{"formula": "type-VII clathrate SrB3C3", "xc": "DFT-r2SCAN", "total magnetic moment per formula unit [μB]": 0.00}
{"formula": "SrNiGe", "sg": "No. 62", "xc": "DFT-PBE", "magnetic moment per formula unit [μB]": 0.00}
{"formula": "La2MoFeSn2", "sg": "No. 115", "xc": "DFT-PBE", "remark": "another spin order may be lower", "magnetic moment [μB per formula unit]": 2.12}
{"formula": "M'-type DyTaO4", "xc": "PBE0", "remark": "other calculations of this phase find no net moment", "net moment [μB/formula unit]": 5.00}
{"formula": "PaScTc2", "sg": "Fm-3m", "xc": "DFT-r2SCAN", "magnetic moment [μB/formula unit]": 0.00}
{"formula": "MgAu4", "sg": "No. 87", "xc": "DFT-r2SCAN", "net magnetic moment [μB/formula unit]": 0.00}
{"formula": "HgMnTe2", "sg": "P-3m1", "xc": "WC", "remark": "another spin order may be lower", "net magnetic moment [μB per formula unit]": 2.50}
{"formula": "FePdNi6", "sg": "No. 123", "xc": "DFT (LDA)", "magnetic moment [μB/formula unit]": 6.66}